SiO2(0.7 nm)/HfO2(2.4 nm)/TiN heterostructure having 1 Al and 2 Zr in its capping plane, 3 atom(s) missing from its oxygen plane, 4 missing from its contact plane and 3 O incorporated in its second plane by PBE -> Vth -0.327 V, log₁₀ of the gate dielectric leakage -3.52 A/cm², number of channel carriers per unit area 15.2 10¹²/cm², metal gate EWF 3.89 eV, work of separation (WoS) 6.47 J/m²